When Y₆Fe₂Ge in #71 is calculated with DFT-r2SCAN, the average Bader charge of Y is 1.05 e, the average Bader charge of Fe is -1.96 e and the average Bader charge of Ge is -2.40 e.
We ran r²SCAN+U on Li₂USnCl₈ in #2 and found that its E_f is -1.81 eV/atom.
We ran DFT-r2SCAN on Na₂Pb₂MgO₆ in #12 and found that its atomic volume is 13.7 A^3/atom.
We ran HSE12 on PdSBr in #12 (+3% biaxial strain in the (001) plane) and found that its calculated VBM–CBM gap is 1.68 eV.
When the (001) Hf₂ZrO surface in #9 is calculated with DFT-r2SCAN, the E_surf is 2.00 J/m^2.
We ran DFT-r2SCAN on AuIn₈Sn₂ in #12 and found that its density of states at the Fermi level with spin-orbit coupling is 0.42 per eV per atom.
When Ti4Co7Ni in P2/m (at 20 GPa) is calculated with DFT-r2SCAN, the lowest optical phonon frequency at Γ (imaginary shown as negative) is -50.46 cm⁻¹.
We ran DFT-r2SCAN on LaRhGa in #62 and found that its interband ε_2 at 3 eV is 15 and its interband ε_2 at 5 eV is 9.0.
When Ti₂FeNiIr₂In₂ in #115 is calculated with DFT-r2SCAN, the V_zz(Ni) is 0.36 ×10²¹ V/m², the Ni quadrupolar asymmetry parameter η_Q is 0.00, the absolute value of the nuclear quadrupole coupling constant of nickel is 1.41 MHz, the highest Ni NQR frequency is 0.704 MHz, the V_zz(In) is -1.82 ×10²¹ V/m² and the In quadrupolar asymmetry parameter η_Q is 0.93.
When Ta-site Hf in Ti₃TaIn₂ in #123 (1 in 4) is calculated with DFT-r2SCAN, the ΔE_sub is 0.45 eV.
We ran r²SCAN+rVV10 on amorphous 80ZrO₂-20HfO₂ (mol%) (remark: a learned potential made the glass) and found that its harmonic phonon specific heat at 100 K is 0.158 kJ/(kg K), its harmonic phonon specific heat at 150 K is 0.247 kJ/(kg K), its harmonic phonon specific heat at 200 K is 0.316 kJ/(kg K), its harmonic phonon specific heat at 250 K is 0.367 kJ/(kg K), its harmonic phonon specific heat at 300 K is 0.404 kJ/(kg K) and its harmonic phonon specific heat at 400 K is 0.450 kJ/(kg K).
We ran r²SCAN+rVV10 on Cs₂LiNbS₄ in #2 (at 300 K) and found that its κ_L along a in a single 100 nm grain is 0.59 W/(m K), its lattice thermal conductivity along the b axis within a single 100 nm grain is 0.51 W/(m K) and its lattice contribution to the thermal conductivity along c within one grain of size 100 nm is 0.41 W/(m K).